First-principles data

Rb3ScCl6 (space group R-3) by GGA-PBEsol -> unit cell volume (hexagonal axes, 30 atoms) 969.1 Å³
cubic CaZrO3 by r²SCAN -> unit cell volume (Z = 1) 69.14 Å³
In2Ga3As5 (space group Imm2) by LAK -> unit cell volume 525.1 Å³, number of formula units Z 2, volume per atom 26.26 Å³
Bi2InSbS6 (space group Cm) by PBE+D3 -> unit cell volume (Z = 2) 499.9 Å³